First-principles data

| Compound | Space group | Theory | Ba 5p orbital occupancy per atom | Barycentre of the filled part of the Ba 5p band referenced to the Fermi energy [eV] | Rh 4d orbital occupancy per atom | Barycentre of the filled part of the Rh 4d band referenced to the Fermi energy [eV] | Cu 3d orbital occupancy per atom | Barycentre of the filled part of the Cu 3d band referenced to the Fermi energy [eV] |
|---|---|---|---|---|---|---|---|---|
| Ba3RhCu | P21/m, #11 | DFT-r2SCAN | 6.0 | -14.07 | 9.0 | -1.57 | 9.9 | -2.69 |